First-principles data

tetragonal LaFeCN (#129) by PBEsol+DMFT → electronic heat capacity coefficient γ 4.680 mJ/(mol K²)
monoclinic Co2Zn3Ga7 (#15) by r²SCAN → energy above hull 38 meV/atom, cohesive energy 2.90 eV/atom, states at Fermi level 0.36 per eV per atom, unenhanced Sommerfeld coefficient 10.1 mJ/(mol K²), density 6.99 g/cm³
rhombohedral Ba3YIrO6 (#167) by r²SCAN → isochoric heat capacity (50 K) 55 J/(mol K), isochoric heat capacity (100 K) 120 J/(mol K), isochoric heat capacity (200 K) 198 J/(mol K), isochoric heat capacity (298 K) 232 J/(mol K), isochoric heat capacity (600 K) 263 J/(mol K), isochoric heat capacity (1000 K) 270 J/(mol K)
hexagonal TmHg3 (#194) by r²SCAN (remark: 4f levels left out) → energy above hull 0.0 meV/atom, states at Fermi level 0.43 per eV per atom, unenhanced Sommerfeld coefficient 4.08 mJ/(mol K²), density 14.11 g/cm³, formation energy with spin-orbit coupling -0.408 eV/atom
CrMnNiGa (F-43m) by r²SCAN → energy above hull 54 meV/atom, cohesive energy 3.77 eV/atom, states at Fermi level 0.63 per eV per atom, unenhanced Sommerfeld coefficient 5.92 mJ/(mol K²), density 7.63 g/cm³
YNi3Si2 (P6/mmm) by r²SCAN → energy above hull 51 meV/atom, cohesive energy 5.29 eV/atom, states at Fermi level 0.60 per eV per atom, unenhanced Sommerfeld coefficient 8.46 mJ/(mol K²), density 6.48 g/cm³
Ti2Nb5Ru (Pbam) by r²SCAN → energy above hull 73 meV/atom, cohesive energy 6.12 eV/atom, states at Fermi level 1.20 per eV per atom, unenhanced Sommerfeld coefficient 22.64 mJ/(mol K²), density 8.06 g/cm³
orthorhombic Ta2VSn (#40) by r²SCAN → energy above hull 47 meV/atom, cohesive energy 6.03 eV/atom, states at Fermi level 0.93 per eV per atom, unenhanced Sommerfeld coefficient 8.80 mJ/(mol K²), density 12.54 g/cm³, formation energy with spin-orbit coupling -0.076 eV/atom
cubic HfFeRhAl (110) surface (#216), 4.3 Å film by PBEsol+DMFT → electronic heat capacity coefficient γ 18.344 mJ/(mol K²)
cubic Mn2RuGe (#216) by r²SCAN → energy above hull 35 meV/atom, cohesive energy 4.38 eV/atom, states at Fermi level 0.64 per eV per atom, unenhanced Sommerfeld coefficient 6.04 mJ/(mol K²), density 8.71 g/cm³
rhombohedral AgInS2 (silver indium sulfide) (#166) by r²SCAN → static bulk modulus 76 GPa, bulk modulus at 0 K 74 GPa, bulk modulus at 300 K 69 GPa, heat capacity at constant pressure at 300 K 98.8 J/(mol K), specific heat at 300 K 0.345 J/(g K); vs measured: AgInS2 (chalcopyrite, I-42d): bulk modulus = 54.1 GPa
Ba2Ag15Sn2 (R-3m) by r²SCAN → energy above hull 79 meV/atom, cohesive energy 2.93 eV/atom, states at Fermi level 0.38 per eV per atom, unenhanced Sommerfeld coefficient 16.9 mJ/(mol K²), density 8.74 g/cm³, formation energy with spin-orbit coupling -0.105 eV/atom
orthorhombic W13Mo3 (#38) by r²SCAN → energy above hull 3 meV/atom, cohesive energy 7.53 eV/atom, states at Fermi level 0.38 per eV per atom, unenhanced Sommerfeld coefficient 14.4 mJ/(mol K²), density 17.52 g/cm³, formation energy with spin-orbit coupling 0.003 eV/atom
MgMnCr2Se6 (R3) by r²SCAN → energy above hull 88 meV/atom, cohesive energy 3.55 eV/atom, states at Fermi level 0.03 per eV per atom, unenhanced Sommerfeld coefficient 0.8 mJ/(mol K²), density 5.28 g/cm³
a-Ge0.4Te0.37Se0.23 by r2SCAN+rVV10 (remark: a learned potential made the glass) → vibrational entropy at 300 K 5.29 k_B per atom, zero-point energy 23.0 meV/atom
a-Se0.8Sb0.2 by r2SCAN+rVV10 → vibrational entropy at 300 K 5.44 k_B per atom, zero-point energy 22.6 meV/atom
hexagonal Sc6MoAs2 (10-10) surface (#189), 6.3 Å film by PBEsol+DMFT → electronic heat capacity coefficient γ 9.900 mJ/(mol K²)
hexagonal PuTa4O11 (#182) by r2SCAN+U → energy above hull 9 meV/atom, states at Fermi level 0.27 per eV per atom, unenhanced Sommerfeld coefficient 10.4 mJ/(mol K²), density 9.08 g/cm³, states at Fermi level with spin-orbit coupling 0.29 per eV per atom
orthorhombic Sc5TiPd6 (#71) by r²SCAN → energy above hull 29 meV/atom, cohesive energy 4.94 eV/atom, states at Fermi level 0.76 per eV per atom, unenhanced Sommerfeld coefficient 21.5 mJ/(mol K²), density 7.18 g/cm³
Cu4SiP8 (I41/a) by r²SCAN → volume at 300 K 16.49 Å³/atom, density at 300 K 4.11 g/cm³, static bulk modulus 96 GPa, bulk modulus at 0 K 93 GPa, bulk modulus at 300 K 89 GPa, heat capacity at constant pressure at 300 K 282 J/(mol K)
tetragonal Ti4MoCo3 (#123) by PBEsol+DMFT → electronic heat capacity coefficient γ 24.752 mJ/(mol K²)
tetragonal SrRu2Ge2 (#139) by PBEsol+DMFT → electronic heat capacity coefficient γ 5.415 mJ/(mol K²)
IrNiCu (I4mm), at 5 GPa by PBEsol+DMFT → electronic heat capacity coefficient γ 11.196 mJ/(mol K²)
monoclinic La6Rh2N (#14) by r²SCAN → energy above hull 27 meV/atom, cohesive energy 5.10 eV/atom, states at Fermi level 0.88 per eV per atom, unenhanced Sommerfeld coefficient 18.81 mJ/(mol K²), density 6.96 g/cm³
monoclinic LaInS3 (#11) by r2SCAN+rVV10 → vibrational entropy (50 K) 23.0 J/(mol K), vibrational entropy (100 K) 62.5 J/(mol K), vibrational entropy (200 K) 127.0 J/(mol K), vibrational entropy (298 K) 171.5 J/(mol K), vibrational entropy (600 K) 255.5 J/(mol K), vibrational entropy (1000 K) 318.0 J/(mol K)
ZrCo2B2 (P21/m) by r²SCAN → energy above hull 120 meV/atom, cohesive energy 6.02 eV/atom, states at Fermi level 0.48 per eV per atom, unenhanced Sommerfeld coefficient 5.60 mJ/(mol K²), density 7.44 g/cm³
tetragonal CaYMgAg (#99) by r²SCAN → energy above hull 28 meV/atom, cohesive energy 2.89 eV/atom, states at Fermi level 0.65 per eV per atom, unenhanced Sommerfeld coefficient 6.12 mJ/(mol K²), density 4.04 g/cm³
monoclinic Zr4Pd3Pt (#6) by r²SCAN → energy above hull 6 meV/atom, cohesive energy 5.90 eV/atom, states at Fermi level 0.71 per eV per atom, unenhanced Sommerfeld coefficient 13.44 mJ/(mol K²), density 9.59 g/cm³, formation energy with spin-orbit coupling -0.806 eV/atom
tetragonal ZrRhCuSi2 (#119) by PBEsol+DMFT → electronic heat capacity coefficient γ 6.285 mJ/(mol K²)
monoclinic MnRu3Ir2 (#10) by PBEsol+DMFT → electronic heat capacity coefficient γ 30.090 mJ/(mol K²)
orthorhombic Ag2Au (#63) by r²SCAN → energy above hull 7 meV/atom, cohesive energy 3.11 eV/atom, states at Fermi level 0.27 per eV per atom, unenhanced Sommerfeld coefficient 1.92 mJ/(mol K²), density 13.13 g/cm³, formation energy with spin-orbit coupling -0.056 eV/atom
monoclinic BaFe2AsN2 (#11) by r²SCAN → energy above hull 72 meV/atom, cohesive energy 4.46 eV/atom, states at Fermi level 0.35 per eV per atom, unenhanced Sommerfeld coefficient 4.98 mJ/(mol K²), density 5.37 g/cm³